Computed values

r²SCAN run on monoclinic Ag₂Hg₇P₈Br₆ (C2/m) finished: electron mass (along b) = 0.37 m_e, electron mass (at 14° from the normal to the ab plane) = 0.47 m_e, electron mass (at 14° from a) = 2.5 m_e
HSE06 with spin–orbit coupling run on monoclinic Al₂Ge₂O₇ (P2₁/c), free carriers (electrons) finished: Seebeck coefficient at 900 K (doping 1e+18 per cm³) = -517 μV/K, Seebeck coefficient at 900 K (doping 1e+19 per cm³) = -321 μV/K, Seebeck coefficient at 900 K (doping 1e+20 per cm³) = -143 μV/K
r²SCAN run on tetragonal In₆As₅Sb (P4̄m2) finished: volume = 29.6 Å³/atom
HSE run on rhombohedral indium niobium oxide InNbO₃ (R3̄) (remark: without LO-TO splitting) finished: top optical phonon = 784 cm-1
r²SCAN run on monoclinic rhodium platinum boride RhPt₂B (Cm) finished: interband ε2 (3 eV) = 12, interband ε2 (5 eV) = 7.2
r²SCAN run on TiRhBi (F-43m) finished: Frohlich mass (hole) = 0.94 m_e, Frohlich mass (electron) = 0.76 m_e
GGA-PBEsol run on tetragonal In₄SnSb₂Se (I4̄2m) finished: energy of formation = -0.12 eV/atom
r2SCAN+rVV10 run on Cs2CaCdBr6 (P-3m1) finished: quadrupole coupling size (Ca) = 0.400 MHz, highest NQR line (Ca) = 0.086 MHz, field gradient Vzz (Cd) = -0.52 ×10²¹ V/m², field gradient's asymmetry (Cd) = 0.00, field gradient Vzz (Br) = 12.2 ×10²¹ V/m², field gradient's asymmetry (Br) = 0.55
HSE run on YRh7 (Fm-3m) finished: density of states within about 0.4 eV of the Fermi level = 0.624 states/eV per atom
r²SCAN run on rhombohedral Cu-Ni-Ag-In compound Cu₃Ni₂AgIn₂ (R3m) finished: density of states within about 0.2 eV of the Fermi level = 0.415 states/eV per atom
r2SCAN with spin–orbit coupling run on rhombohedral Nb-Fe-Pt compound Nb₃Fe₈Pt (R3m) finished: magnetic anisotropy constant = -1.77 MJ/m³, magnetic anisotropy energy = -0.22 meV per magnetic atom, spin magnetisation = 1.24 T
r2SCAN+rVV10 with HSE06 band edges run on triclinic CsSbH₂Cl₈ (P1̄), substitutional Sr impurity at the Cs site (SrCs), host decomposition products as atomic reservoirs finished: formation energy with Fermi level at valence band top (charge +1) = -1.29 eV, formation energy with Fermi level at valence band top (charge -1) = 3.72 eV
r²SCAN run on monoclinic BaSi₇N₁₀ (Pc) finished: bulk modulus = 177 GPa
r2SCAN+rVV10 run on orthorhombic strontium indium phosphide Sr₅In₂P₆ (010) surface (Pbam), P-terminated, with Sr, In and P beneath finished: outer atoms move out from slab middle (P) = -0.08 Å
r²SCAN run on orthorhombic Sr-Ni-Sn compound SrNiSn₄ (Cmcm) finished: mean Bader basin volume (Sr) = 19.7 Å³, mean Bader basin volume (Ni) = 16.1 Å³, mean Bader basin volume (Sn) = 27.9 Å³
HSE run on Sc3GaO6 (R-3) finished: energy of formation = -3.28 eV/atom